Calculated properties

crystal  symmetry  functional  remark  result
ZrTa₃Si₂  No. 42  DFT (PBEsol)  -  volume of the conventional unit cell (24 atoms) 394.9 Å³
Co₃AuSn₆  No. 166  HSEsol  -  unit cell volume (hexagonal axes) 555.9 Å³; number of formula units Z 3; volume per atom 18.53 Å³
TaO  No. 225  r2SCAN-L  -  cell volume V (8 atoms) 90.49 Å³
CdCN₂  No. 166  r2SCAN+rVV10  -  cell volume V (hexagonal axes, 12 atoms) 156.5 Å³
Li2ZnSiTe4  I-4  HSE06 hybrid DFT  -  volume of the conventional unit cell (16 atoms) 468.7 Å³
MnPt₂Li  No. 225  DFT (PBEsol)  not the ground state  unit-cell volume 214.0 Å³; number of formula units Z 4
V₃Ir₅  No. 38  MACE-MPA-0 (machine-learned potential)  -  unit-cell volume 223.7 Å³; number of atoms in the cell 16; volume per atom 13.98 Å³
CaY₂Ag₂Au  No. 107  r2SCAN meta-GGA  -  unit cell volume (24 atoms) 572.7 Å³
TaW₂MoN₄  No. 25  SCAN  -  volume of the conventional unit cell 81.72 Å³; number of atoms in the cell 8
NaEuPt₂P₂  No. 194  r2SCAN meta-GGA  -  unit cell volume 243.8 Å³; number of formula units Z 2; volume per atom 20.32 Å³
In₂Al₂P₃As  No. 115  GFN1-xTB (tight binding)  -  unit cell volume 192.0 Å³; number of formula units Z 1
Gd3GaN  Pm-3m  r2SCAN meta-GGA  -  unit cell volume (5 atoms) 110.8 Å³; volume per atom 22.16 Å³
YCu₂GaO₄  No. 164  DFT (PBEsol)  -  unit cell volume 105.1 Å³; number of atoms in the cell 8
PdAuSn8  C222  PET-OMAD-S (machine-learned potential)  -  unit cell volume (Z = 2) 482.5 Å³
KAgFe2S4  Pc  r2SCAN meta-GGA  -  cell volume V 371.4 Å³; number of formula units Z 2; volume per atom 23.21 Å³
Hg3ZnS3Te  R3m  optPBE-vdW  -  conventional cell volume (hexagonal axes) 667.8 Å³; number of formula units Z 3; volume per atom 27.82 Å³